{"formula": "GaAlSe3", "sg": "#9", "case": "positive charge carriers (holes)", "xc": "HSE06 + SOC", "highest power factor over relaxation time (300 K) [×10¹⁰ W/(m K² s)]": 12, "highest power factor over relaxation time (600 K) [×10¹⁰ W/(m K² s)]": 23, "highest power factor over relaxation time (900 K) [×10¹⁰ W/(m K² s)]": 30}
{"formula": "AlZrSbO6", "sg": "#102", "case": "positive charge carriers (holes)", "xc": "HSE06 + SOC", "highest power factor over relaxation time (300 K) [×10¹⁰ W/(m K² s)]": 5.3, "highest power factor over relaxation time (600 K) [×10¹⁰ W/(m K² s)]": 14, "highest power factor over relaxation time (900 K) [×10¹⁰ W/(m K² s)]": 23}
{"formula": "InB3O6", "sg": "#5", "case": "free carriers (electrons)", "xc": "r²SCAN + SOC", "highest power factor over relaxation time (300 K) [×10¹⁰ W/(m K² s)]": 3.2, "highest power factor over relaxation time (600 K) [×10¹⁰ W/(m K² s)]": 8.8, "highest power factor over relaxation time (900 K) [×10¹⁰ W/(m K² s)]": 16}